Computed values

compound & symmetry & theory & result \\
\hline
Rh1 Ru5 Ta4 & #12 & r²SCAN & field gradient Vzz (Rh) -8.99 ×10²¹ V/m²; field gradient's asymmetry (Rh) 0.40 \\
ordered Ti2Ta0.5Nb0.5 & #2 & r²SCAN & field gradient Vzz (Ta) 3.41 ×10²¹ V/m²; field gradient's asymmetry (Ta) 0.30; quadrupole coupling size (Ta) 261 MHz; highest NQR line (Ta) 55.5 MHz; field gradient Vzz (Nb) 6.76 ×10²¹ V/m²; field gradient's asymmetry (Nb) 0.54 \\